DFT results

At the r²SCAN+rVV10 level, C14H16CdN10O8 (space group P-1) shows a unit cell volume (49 atoms) of 467.5 Å³ and a volume per atom of 9.540 Å³.
According to HSE06, Na2InGaSe4 (space group I-4) has a unit cell volume of 461.0 Å³ and a number of atoms in the cell of 16.
At the PBEsol level, TiNbRu2 (space group P4/mmm) shows a unit cell volume (4 atoms) of 58.98 Å³.
At the rev-vdW-DF2 level, carbon tetrafluoride (space group I-43m) shows a cell volume (10 atoms) of 149.3 Å³.